DFT results

cubic Sr2ZrAlO6 [#225] / PBEsol / isotropic Poisson ratio (VRH): 0.272 / speed of sound (longitudinal, polycrystalline): 7.287 km s⁻¹ / transverse elastic wave velocity in the polycrystal: 4.081 km s⁻¹ / Debye temperature derived from elastic moduli: 585.0 K
orthorhombic Cs2Pa2S5 [#64] / r2SCAN+rVV10 / Pa spin moment magnitude (with SOC): 0.71 μ_B / net μ_spin (SOC): 1.84 μB per formula unit
triclinic C15H17F2NO [#2] / r2SCAN+rVV10 / formation energy relative to the convex hull: 278 meV atom⁻¹ / E_coh per atom: 4.74 eV atom⁻¹ / D_calc: 1.45 g/cm3
beta-NbON, interstitial O / HSE06 / E(4+/3+) - E_VBM: 0.86 eV / E_CBM - E(4+/3+): 1.91 eV / E(3+/2+) - E_VBM: 0.86 eV / E_CBM - E(3+/2+): 1.90 eV
cubic ThB12 [#225] / r2SCAN / optical reflectivity R at 450 nm: 40 % / optical reflectivity R at 550 nm: 47 % / optical reflectivity R at 633 nm: 29 % / optical reflectivity R at 650 nm: 26 %
Sr2AlNbO6 [Fm-3m] / PBEsol / formation energy from the elements: -3.10 eV atom⁻¹
orthorhombic Pd2Pt2Zn [#71] / r2SCAN / colour parameter L*: 85 / colour parameter a*: 1 / color parameter b*: 5 / C*_ab: 5
monoclinic Cu(C4H4N2)(SCN) [#4], vacancy on the H sublattice, 2a site (0.38, 0.57, 0.39), in equilibrium with the host's decomposition products / r2SCAN+rVV10 with HSE06 band edges / formation energy (charge 0, Fermi level at VBM): 2.18 eV / formation energy (charge -1, Fermi level at VBM): 3.82 eV
tetragonal ordered Zr2.5Ti0.5Sn [#139], [001], [110] shear strain component = +3% / HSE06 / frequency of the lowest Γ-point optical mode (negative values denote imaginary frequencies): 14.99 cm⁻¹
tetragonal Ti3Pt4 [#139], uniaxial strain ∥ [100]: +1.6% / HSE06 / volume: 15.9 A^3/atom
hexagonal LaMg4Cu [#189], (21-31) face / r2SCAN / surface energy γ: 0.93 J/m²
Mg2HgZn2Se5 [I-4m2], I substituting for Se (next to 4 Mg), 1 in 25 / PET-OMat-S+D3(BJ) (machine-learned potential) / substitution energy: 0.61 eV